First-principles data

When ordered SrNi2Mg2.5Zn0.5 (space group Cmmm, orthorhombic) is calculated with BLYP, the cell volume (24 atoms) is 500.4 Å³.

When GaPSe4 (space group P-42c, tetragonal) is calculated with HSE06+D3, the cell volume (12 atoms) is 345.3 Å³.

We ran PET-MAD-S 1.6 (machine-learned potential) on In2GaP3 (space group Immm) and found that its cell volume is 233.1 Å³ and its number of atoms in the cell is 12.

We ran r2SCAN on Ir2GeTe (space group P3m1, trigonal) and found that its cell volume is 85.08 Å³ and its number of atoms in the cell is 4.

When Na2ScAsS4 (space group P2/m, monoclinic) is calculated with HSE06, the cell volume is 160.6 Å³ and the number of formula units Z is 1.

When matlockite-type PbFBr is calculated with SevenNet-0 (machine-learned potential), the cell volume (6 atoms) is 142.9 Å³.

When rubidium platinum germanide (RbPt5Ge2) (space group P4/mmm, tetragonal) is calculated with PBEsol, the cell volume (Z = 1) is 166.6 Å³.

When A15 V3Pt (space group Pm-3n, cubic) is calculated with r2SCAN, the cell volume (8 atoms) is 109.4 Å³.

We ran PET-OMat-S (machine-learned potential) on BaEr2CuO5 (space group Immm) and found that its cell volume (18 atoms) is 248.4 Å³.

When magnesium copper vanadium oxide (MgCuVO4) (space group Cmcm, orthorhombic) is calculated with PET-MAD-S 1.6 (machine-learned potential), the cell volume (28 atoms) is 306.1 Å³.

We ran PBE on YbAs (space group Fm-3m) and found that its cell volume (8 atoms) is 196.1 Å³ and its volume per atom is 24.51 Å³.

When SiC2P4 (space group Pn-3m, cubic) is calculated with PBEsol, the cell volume (Z = 2) is 734.7 Å³.

When Bi2Te3 (space group C2) is calculated with HSE06+D3, the cell volume (Z = 2) is 356.5 Å³.

When ordered Hf0.5Zr1.5V2C3N (space group Pm, monoclinic) is calculated with HSE06, the cell volume is 167.6 Å³ and the number of atoms in the cell is 16.

We ran PBEsol on indium gallium nitride (In5GaN6) (space group P3m1, trigonal) and found that its cell volume (12 atoms) is 177.6 Å³ and its volume per atom is 14.80 Å³.

We ran r2SCAN+D4 on ScGe2F7 (space group Immm) and found that its cell volume (Z = 2) is 312.8 Å³.

We ran r2SCAN+rVV10 on Cu5TeS4 (space group P-1, triclinic) and found that its cell volume is 720.0 Å³ and its number of formula units Z is 4.

We ran r2SCAN on C3Si5 (space group Cmm2) and found that its cell volume is 196.5 Å³ and its number of formula units Z is 2.

We ran r2SCAN+rVV10 on cesium silver bismuth bromide (Cs3Ag2BiBr8) (space group P-3m1, trigonal) and found that its cell volume is 535.1 Å³ and its number of atoms in the cell is 14.

When lithium magnesium phosphide (Li4MgP2) (space group Pmm2, orthorhombic) is calculated with LAK, the cell volume (7 atoms) is 107.2 Å³ and the volume per atom is 15.32 Å³.

When LiIrSi2O6 (space group R3, rhombohedral) is calculated with PBEsol, the cell volume (hexagonal axes, Z = 3) is 256.9 Å³.

We ran r2SCAN on CaCO3 (space group Ama2) and found that its cell volume (20 atoms) is 245.0 Å³.

We ran MACE-MPA-0 (machine-learned potential) on indium aluminum antimonide (InAlSb2) (space group P3m1, trigonal) and found that its cell volume is 131.9 Å³ and its number of formula units Z is 1.

When strontium copper oxide (Sr2CuO3) (space group Immm, orthorhombic) is calculated with r2SCAN+U, the cell volume (Z = 2) is 174.0 Å³.